{"compound": "cubic FeMnRb2C6N6", "space_group": "Fm-3m", "method": "DFT-PBEsol", "remark": "another spin order may be lower", "total magnetic moment [μB/formula unit]": 1.00}
{"compound": "CsRb3Cu2O4", "space_group": "Amm2", "method": "r2SCAN+rVV10", "remark": "another spin order may be lower", "total magnetic moment [μB/formula unit]": 2.0}
{"compound": "tetragonal CoMnH", "space_group": "P4/mmm", "method": "DFT-PBE", "total magnetic moment [μB/formula unit]": 0.42}
{"compound": "Ra2ZrTe4", "space_group": "I4/mmm", "method": "r2SCAN+rVV10", "total magnetic moment [μB/formula unit]": 0.00}
{"compound": "chalcopyrite SnZnAs2", "space_group": "I-42d", "method": "r2SCAN+rVV10", "total magnetic moment [μB/formula unit]": 0.00}
{"compound": "orthorhombic Mg2AlO5B", "space_group": "Pbam", "method": "DFT-r2SCAN", "total magnetic moment [μB/formula unit]": 0.00}
{"compound": "rhombohedral ZrNpLi2O6", "space_group": "R3", "method": "DFT-r2SCAN", "total magnetic moment [μB/formula unit]": 0.00}
{"compound": "rhombohedral NaKBr2", "space_group": "R-3m", "method": "r2SCAN+rVV10", "total magnetic moment [μB/formula unit]": 0.00}
{"compound": "tetragonal AuAg2MnS4", "space_group": "I-42m", "method": "TM", "remark": "another spin order may be lower", "total magnetic moment [μB/formula unit]": 2.01}
{"compound": "rhombohedral RuZrRhScTe2", "space_group": "R3m", "method": "DFT-r2SCAN", "total magnetic moment [μB/formula unit]": 0.00}
{"compound": "orthorhombic SnCo2Th2", "space_group": "Immm", "method": "DFT-r2SCAN", "total magnetic moment [μB/formula unit]": 0.00}
{"compound": "SmYAu2Bi4", "space_group": "P4mm", "method": "DFT-PBEsol", "remark": "another spin order may be lower", "total magnetic moment [μB/formula unit]": 5.61}
{"compound": "monoclinic AuLiI4", "space_group": "P2_1/c", "method": "r2SCAN+rVV10", "total magnetic moment [μB/formula unit]": 0.00}
{"compound": "HfMoCo5Zn2Sn", "space_group": "C2/m", "method": "DFT-r2SCAN", "total magnetic moment [μB/formula unit]": 0.00}
{"compound": "trigonal GaCuO2", "space_group": "P3m1", "method": "DFT (LDA)", "total magnetic moment [μB/formula unit]": 0.05}
{"compound": "orthorhombic Sc4SrO6", "space_group": "Cmcm", "method": "DFT-r2SCAN", "total magnetic moment [μB/formula unit]": 0.00}
{"compound": "tetragonal La2SrSb2Se3", "space_group": "P4/nmm", "method": "r2SCAN+rVV10", "total magnetic moment [μB/formula unit]": 0.00}
{"compound": "Hf2CrNi", "space_group": "P4/mmm", "method": "r2SCAN+rVV10", "total magnetic moment [μB/formula unit]": 1.55}
{"compound": "rhombohedral CuSbI", "space_group": "R-3m", "method": "optB88-vdW", "total magnetic moment [μB/formula unit]": 0.00}
{"compound": "hexagonal GdB2", "space_group": "P6/mmm", "method": "DFT-r2SCAN", "total magnetic moment [μB/formula unit]": 7.40}
{"compound": "tetragonal CrTiSi", "space_group": "P4/nmm", "method": "DFT-PBE", "total magnetic moment [μB/formula unit]": 0.00}
{"compound": "orthorhombic B4AsP3", "space_group": "Pmn2_1", "method": "r2SCAN+rVV10", "total magnetic moment [μB/formula unit]": 0.00}
{"compound": "rhombohedral BiZr2S", "space_group": "R-3m", "method": "DFT-r2SCAN", "total magnetic moment [μB/formula unit]": 0.00}
{"compound": "tetragonal NiCuSr2O4", "space_group": "P4_2/mcm", "method": "DFT-r2SCAN", "total magnetic moment [μB/formula unit]": 0.00}